First-principles data

Calculations on tetragonal Y2Ir4AlGe3 (space group P-4m2) with r²SCAN yield a shear modulus of 42.7 GPa, a Young's modulus of 118 GPa, a Poisson ratio of 0.39, a density of 11.2 g/cm³, a hydrostatic bulk modulus of 172 GPa and a universal anisotropy index of 0.58.

Calculations on tetragonal FeZn8 (space group I4/mmm) with r²SCAN yield a shear modulus of 42.3 GPa, a Young's modulus of 112 GPa, a Poisson ratio of 0.32, a density of 7.83 g/cm³, a hydrostatic bulk modulus of 103 GPa and a universal anisotropy index of 0.45.

Calculations on Sr2AlNbO6 (space group Fm-3m) with r²SCAN yield a shear modulus of 115 GPa, a Young's modulus of 286 GPa, a Poisson ratio of 0.24, a density of 5.50 g/cm³, a hydrostatic bulk modulus of 184 GPa and a universal anisotropy index of 0.09.

Calculations on orthorhombic LaYRhGa (space group Amm2) with r²SCAN yield a shear modulus of 25.5 GPa, a Young's modulus of 68.4 GPa, a Poisson ratio of 0.34, a density of 6.85 g/cm³, a hydrostatic bulk modulus of 71.1 GPa and a universal anisotropy index of 0.55.

Calculations on trigonal CaZnVF6 (space group P-31c) with r²SCAN+U yield a shear modulus of 29.7 GPa, a Young's modulus of 79.5 GPa, a Poisson ratio of 0.34, a density of 3.76 g/cm³, a hydrostatic bulk modulus of 78.9 GPa and a universal anisotropy index of 1.0.

With r²SCAN+rVV10, we obtain for tetragonal Ba4As2Te (space group I41/amd) a shear modulus of 9.2 GPa, a Young's modulus of 24.3 GPa, a Poisson ratio of 0.32, a density of 4.59 g/cm³, a hydrostatic bulk modulus of 20.8 GPa and a universal anisotropy index of 0.92.

With r²SCAN, we obtain for LiMnAl2 (space group Fm-3m) a shear modulus of 51 GPa and a Young's modulus of 125 GPa.

With r²SCAN, we obtain for monoclinic AgIr3O8 (space group C2/m) a shear modulus of 91 GPa and a Young's modulus of 242 GPa.

Calculations on monoclinic InAlF6 (space group C2/m) with r²SCAN+rVV10 yield a shear modulus of 35.8 GPa, a Young's modulus of 89.8 GPa, a Poisson ratio of 0.26, a density of 4.49 g/cm³, a hydrostatic bulk modulus of 39.9 GPa and a universal anisotropy index of 9.0.

Calculations on monoclinic C6H13Cl2Fe2NO11 (space group Cc) with r²SCAN+U+rVV10 yield a shear modulus of 7.4 GPa, a Young's modulus of 19.8 GPa, a Poisson ratio of 0.33, a density of 1.95 g/cm³, a hydrostatic bulk modulus of 18.8 GPa and a universal anisotropy index of 0.94.

Calculations on tetragonal BeHgGe2As4 (space group I-4) with r²SCAN+rVV10 yield a shear modulus of 42 GPa and a Young's modulus of 106 GPa.

Calculations on Nb6VIn (space group Pm-3) with r²SCAN yield a shear modulus of 66.9 GPa, a Young's modulus of 177 GPa, a Poisson ratio of 0.32, a density of 8.35 g/cm³, a hydrostatic bulk modulus of 166 GPa and a universal anisotropy index of 0.17.